Simulation summary

We ran r2SCAN meta-GGA on Lu2Zr2O7 (space group C2/m) and found that its cell volume V is 346.7 Å³ and its number of formula units Z is 2.
When CaCr4Al8 (space group I4/mmm) is calculated with r2SCAN meta-GGA, the cell volume V (26 atoms) is 430.6 Å³ and the volume per atom is 16.56 Å³.
We ran r2SCAN meta-GGA on Y2ZnGeO6 (space group Pna2_1) and found that its cell volume V (40 atoms) is 510.0 Å³.
We ran r2SCAN+rVV10 on TlSbP2Se6 (space group P2_1) and found that its cell volume V (Z = 2) is 536.8 Å³.
When HfGeBr6 (space group R3) is calculated with HSE06+D3, the cell volume V (hexagonal axes) is 724.8 Å³ and the number of formula units Z is 3.
When B-Nb2O5 (space group C2/c) is calculated with SevenNet-0+D3(BJ) (machine-learned potential), the cell volume V (Z = 4) is 345.0 Å³ and the volume per atom is 12.32 Å³.
When Mg2GeO4 (space group Imma) is calculated with HISS, the cell volume V is 566.1 Å³ and the number of formula units Z is 8.
When ScIn3Se6 (space group R3m) is calculated with PET-OMat-S+D3(BJ) (machine-learned potential), the cell volume V (hexagonal axes) is 743.6 Å³ and the number of atoms in the cell is 30.
When ScPt2Ni (space group P4/mmm) is calculated with DFT (PBEsol), the cell volume V is 57.78 Å³ and the number of atoms in the cell is 4.
When NbMo (space group Cmmm) is calculated with PET-MAD-S 1.6 (machine-learned potential), the cell volume V (4 atoms) is 67.30 Å³.
When InBAl4N6 (space group Cm) is calculated with MACE-MPA-0 (machine-learned potential), the cell volume V (24 atoms) is 254.4 Å³ and the volume per atom is 10.60 Å³.
When bismuthinite (Bi2S3) (space group Pnma) is calculated with r2SCAN meta-GGA, the cell volume V (20 atoms) is 521.2 Å³.
We ran rVV10 on ordered Hf0.75Zr0.25Se2 (space group P-3m1) and found that its cell volume V is 310.3 Å³ and its number of atoms in the cell is 12.
When PN5S3F2 (space group R3m) is calculated with r2SCAN+rVV10, the cell volume V (hexagonal axes, Z = 9) is 1534 Å³ and the volume per atom is 15.50 Å³.
When MgHfN2 (space group R-3m) is calculated with PET-MAD-S 1.6 (machine-learned potential), the cell volume V (hexagonal axes) is 134.1 Å³ and the number of atoms in the cell is 12.
When PdGe (space group I-4m2) is calculated with PET-OMat-S (machine-learned potential), the cell volume V (4 atoms) is 69.92 Å³.